Computed values

Crystal  Symmetry  Functional  Remark  Result
Rb<sub>7</sub>EuFe<sub>6</sub>O<sub>2</sub>(PO<sub>4</sub>)<sub>8</sub>  P-1  r2SCAN+U  -  second-order elastic constant C<sub>45</sub> -2.5 GPa; second-order elastic constant C<sub>46</sub> 5.3 GPa; second-order elastic constant C<sub>56</sub> 2.2 GPa
PbSe<sub>3</sub>  P2<sub>1</sub>/m  r2SCAN+rVV10  -  second-order elastic constant C<sub>46</sub> 1.4 GPa
InSn  P2<sub>1</sub>/m  r²SCAN  -  second-order elastic constant C<sub>46</sub> -0.3 GPa
YNi<sub>3</sub>Rh<sub>2</sub>  Cmmm  r²SCAN  -  second-order elastic constant C<sub>44</sub> 81.4 GPa; second-order elastic constant C<sub>55</sub> 71.1 GPa; second-order elastic constant C<sub>66</sub> 71.1 GPa
La5Co2  C2/c  r²SCAN  -  second-order elastic constant C<sub>46</sub> -1.5 GPa
KErO<sub>2</sub>  R-3m  r²SCAN  -  second-order elastic constant C<sub>11</sub> 218 GPa; second-order elastic constant C<sub>12</sub> 58.4 GPa; second-order elastic constant C<sub>13</sub> 38.5 GPa; second-order elastic constant C<sub>33</sub> 158 GPa; second-order elastic constant C<sub>44</sub> 39.4 GPa; second-order elastic constant C<sub>14</sub> 6.2 GPa
La<sub>4</sub>Sn<sub>2</sub>C  I4/mmm  r²SCAN  -  second-order elastic constant C<sub>11</sub> 110 GPa; second-order elastic constant C<sub>12</sub> 19.4 GPa; second-order elastic constant C<sub>13</sub> 33.3 GPa; second-order elastic constant C<sub>33</sub> 106 GPa; second-order elastic constant C<sub>44</sub> 23.5 GPa; second-order elastic constant C<sub>66</sub> 33.0 GPa
YRh<sub>6</sub>Ge<sub>4</sub>  P-6m2  r²SCAN  -  second-order elastic constant C<sub>11</sub> 303 GPa; second-order elastic constant C<sub>12</sub> 136 GPa; second-order elastic constant C<sub>13</sub> 156 GPa; second-order elastic constant C<sub>33</sub> 275 GPa; second-order elastic constant C<sub>44</sub> 95.6 GPa
Ba<sub>3</sub>Bi<sub>4</sub>  Cmcm  r2SCAN+rVV10  -  second-order elastic constant C<sub>11</sub> 51.7 GPa; second-order elastic constant C<sub>12</sub> 25.1 GPa; second-order elastic constant C<sub>13</sub> 25.4 GPa; second-order elastic constant C<sub>22</sub> 57.6 GPa; second-order elastic constant C<sub>23</sub> 21.7 GPa; second-order elastic constant C<sub>33</sub> 52.7 GPa
SrCa2YTe4  P2/m  r2SCAN+rVV10  -  second-order elastic constant C<sub>44</sub> 40.1 GPa; second-order elastic constant C<sub>55</sub> 39.2 GPa; second-order elastic constant C<sub>66</sub> 29.7 GPa; second-order elastic constant C<sub>15</sub> -14.4 GPa; second-order elastic constant C<sub>25</sub> 15.3 GPa; second-order elastic constant C<sub>35</sub> -0.3 GPa
Sr<sub>2</sub>MgPt<sub>2</sub>Sn<sub>3</sub>  Cm  r²SCAN  -  second-order elastic constant C<sub>46</sub> 2.0 GPa
Sc3Pd2CuIn3  P-62m  r²SCAN  -  second-order elastic constant C<sub>11</sub> 176 GPa; second-order elastic constant C<sub>12</sub> 74.6 GPa; second-order elastic constant C<sub>13</sub> 79.4 GPa; second-order elastic constant C<sub>33</sub> 124 GPa; second-order elastic constant C<sub>44</sub> 58.0 GPa
sodium hydroxide  P2<sub>1</sub>/m  r2SCAN+rVV10  -  second-order elastic constant C<sub>11</sub> 76.3 GPa; second-order elastic constant C<sub>12</sub> 32.2 GPa; second-order elastic constant C<sub>13</sub> 18.3 GPa; second-order elastic constant C<sub>22</sub> 82.7 GPa; second-order elastic constant C<sub>23</sub> 32.0 GPa; second-order elastic constant C<sub>33</sub> 43.1 GPa
Ti5WRh4  P4/mmm  r²SCAN  -  second-order elastic constant C<sub>11</sub> 235 GPa; second-order elastic constant C<sub>12</sub> 234 GPa; second-order elastic constant C<sub>13</sub> 141 GPa; second-order elastic constant C<sub>33</sub> 328 GPa; second-order elastic constant C<sub>44</sub> 61.9 GPa; second-order elastic constant C<sub>66</sub> 68.9 GPa
Y3Pd2Zn4  C2/m  r²SCAN  -  second-order elastic constant C<sub>46</sub> -4.3 GPa
BaSrLaBiO<sub>6</sub>  P-1  r²SCAN  -  second-order elastic constant C<sub>24</sub> -1.8 GPa; second-order elastic constant C<sub>25</sub> -5.9 GPa; second-order elastic constant C<sub>26</sub> 4.7 GPa; second-order elastic constant C<sub>34</sub> -4.9 GPa; second-order elastic constant C<sub>35</sub> 4.1 GPa; second-order elastic constant C<sub>36</sub> 0.5 GPa
Mg2Au4ZnGe  R-3m  r²SCAN  elastically unstable  second-order elastic constant C<sub>11</sub> 139 GPa; second-order elastic constant C<sub>12</sub> 94.0 GPa; second-order elastic constant C<sub>13</sub> 73.4 GPa; second-order elastic constant C<sub>33</sub> 137 GPa; second-order elastic constant C<sub>44</sub> 10.1 GPa; second-order elastic constant C<sub>14</sub> -18.6 GPa
Ca<sub>2</sub>AgTaO<sub>6</sub>  P2<sub>1</sub>/m  r²SCAN  -  second-order elastic constant C<sub>11</sub> 197 GPa; second-order elastic constant C<sub>12</sub> 63.6 GPa; second-order elastic constant C<sub>13</sub> 105 GPa; second-order elastic constant C<sub>22</sub> 280 GPa; second-order elastic constant C<sub>23</sub> 75.9 GPa; second-order elastic constant C<sub>33</sub> 181 GPa
trinickel boride  P2<sub>1</sub>/m  r²SCAN  -  second-order elastic constant C<sub>44</sub> 148 GPa; second-order elastic constant C<sub>55</sub> 74.3 GPa; second-order elastic constant C<sub>66</sub> 62.5 GPa; second-order elastic constant C<sub>15</sub> 1.4 GPa; second-order elastic constant C<sub>25</sub> 4.9 GPa; second-order elastic constant C<sub>35</sub> -14.4 GPa
YFe<sub>11</sub>Si  C2/m  r²SCAN  -  second-order elastic constant C<sub>46</sub> -3.0 GPa
Tb<sub>2</sub>Mo<sub>3</sub>Si<sub>4</sub>  P2<sub>1</sub>/c  r²SCAN  -  second-order elastic constant C<sub>44</sub> 104 GPa; second-order elastic constant C<sub>55</sub> 102 GPa; second-order elastic constant C<sub>66</sub> 122 GPa; second-order elastic constant C<sub>15</sub> -3.3 GPa; second-order elastic constant C<sub>25</sub> -11.1 GPa; second-order elastic constant C<sub>35</sub> 11.2 GPa
SrCaSn<sub>2</sub>As<sub>2</sub>  P4mm  r2SCAN+rVV10  -  second-order elastic constant C<sub>11</sub> 77.1 GPa; second-order elastic constant C<sub>12</sub> 51.3 GPa; second-order elastic constant C<sub>13</sub> 11.8 GPa; second-order elastic constant C<sub>33</sub> 111 GPa; second-order elastic constant C<sub>44</sub> 19.7 GPa; second-order elastic constant C<sub>66</sub> 48.1 GPa
cobalt(II) oxide  R-3m  r2SCAN+U  -  second-order elastic constant C<sub>11</sub> 292 GPa; second-order elastic constant C<sub>12</sub> 146 GPa; second-order elastic constant C<sub>13</sub> 141 GPa; second-order elastic constant C<sub>33</sub> 301 GPa; second-order elastic constant C<sub>44</sub> 87.3 GPa; second-order elastic constant C<sub>14</sub> 2.1 GPa
Hf<sub>3</sub>Zn<sub>2</sub>Al<sub>4</sub>  C2/m  r²SCAN  -  second-order elastic constant C<sub>46</sub> 9.1 GPa
SrCuRuO6  C2  r²SCAN  -  second-order elastic constant C<sub>11</sub> 163 GPa; second-order elastic constant C<sub>12</sub> 74.8 GPa; second-order elastic constant C<sub>13</sub> 60.8 GPa; second-order elastic constant C<sub>22</sub> 171 GPa; second-order elastic constant C<sub>23</sub> 52.3 GPa; second-order elastic constant C<sub>33</sub> 98.8 GPa
Mn<sub>6</sub>N  C2/m  r²SCAN  -  second-order elastic constant C<sub>11</sub> 171 GPa; second-order elastic constant C<sub>12</sub> 50.0 GPa; second-order elastic constant C<sub>13</sub> 29.9 GPa; second-order elastic constant C<sub>22</sub> 184 GPa; second-order elastic constant C<sub>23</sub> 35.3 GPa; second-order elastic constant C<sub>33</sub> 188 GPa
CaNb<sub>4</sub>O<sub>8</sub>  Cm  r²SCAN  -  second-order elastic constant C<sub>11</sub> 304 GPa; second-order elastic constant C<sub>12</sub> 119 GPa; second-order elastic constant C<sub>13</sub> 117 GPa; second-order elastic constant C<sub>22</sub> 322 GPa; second-order elastic constant C<sub>23</sub> 114 GPa; second-order elastic constant C<sub>33</sub> 294 GPa
MgHgS<sub>2</sub>  I-42d  r²SCAN  -  second-order elastic constant C<sub>11</sub> 71.0 GPa; second-order elastic constant C<sub>12</sub> 52.1 GPa; second-order elastic constant C<sub>13</sub> 52.5 GPa; second-order elastic constant C<sub>33</sub> 73.7 GPa; second-order elastic constant C<sub>44</sub> 26.4 GPa; second-order elastic constant C<sub>66</sub> 26.3 GPa
Zn<sub>2</sub>MnTaO<sub>6</sub>  P1  r2SCAN+U  -  second-order elastic constant C<sub>45</sub> -5.9 GPa; second-order elastic constant C<sub>46</sub> 0.4 GPa; second-order elastic constant C<sub>56</sub> 3.3 GPa
Sr<sub>2</sub>ZnO<sub>3</sub>  Pnma  r²SCAN  -  second-order elastic constant C<sub>44</sub> 51.8 GPa; second-order elastic constant C<sub>55</sub> 59.5 GPa; second-order elastic constant C<sub>66</sub> 59.3 GPa
TiGeTe<sub>6</sub>  C2/m  r2SCAN+rVV10  -  second-order elastic constant C<sub>11</sub> 31.0 GPa; second-order elastic constant C<sub>12</sub> 11.7 GPa; second-order elastic constant C<sub>13</sub> 10.6 GPa; second-order elastic constant C<sub>22</sub> 91.2 GPa; second-order elastic constant C<sub>23</sub> 16.9 GPa; second-order elastic constant C<sub>33</sub> 47.4 GPa
C<sub>22</sub>H<sub>12</sub>MnO<sub>8</sub>  P-1  r2SCAN+rVV10  -  second-order elastic constant C<sub>44</sub> 36.3 GPa; second-order elastic constant C<sub>55</sub> 23.3 GPa; second-order elastic constant C<sub>66</sub> 22.1 GPa; second-order elastic constant C<sub>14</sub> -7.6 GPa; second-order elastic constant C<sub>15</sub> 13.3 GPa; second-order elastic constant C<sub>16</sub> -3.6 GPa